Computed values

nickel iron aluminum telluride (NiFe2AlTe2) [P6_3/mmc, #194], double counting: fixed, bands: r2scan, kelvin: 600, wavelength: 5000 / r2SCAN+DMFT at 600 K with no U on the anions and a fixed double counting / band gap in the paramagnetic state (DMFT optics) 0.0 eV / DMFT-calculated reflectivity R at λ = 5000 nm 77 % / α_DMFT(λ = 5000 nm) 20.7 per μm / DMFT optical conductivity integrated up to 0.5 eV, normalized to the band-structure value 65 % / share of incident solar energy absorbed by a flat surface in DMFT 56 % / daylight transmittance of a 10 nm film of the metal from dynamical mean-field theory 41 %
PrNdCo4 [Pmmm], double counting: fixed, bands: r2scan, kelvin: 600, wavelength: 5000 / r2SCAN+DMFT at 600 K with a fixed double counting (remark: 4f levels left out) / band gap in the paramagnetic state (DMFT optics) 0.0 eV / DMFT-calculated reflectivity R at λ = 5000 nm 77 % / α_DMFT(λ = 5000 nm) 19.0 per μm / DMFT optical conductivity integrated up to 0.5 eV, normalized to the band-structure value 85 % / share of incident solar energy absorbed by a flat surface in DMFT 37.7 % / daylight transmittance of a 10 nm film of the metal from dynamical mean-field theory 17 %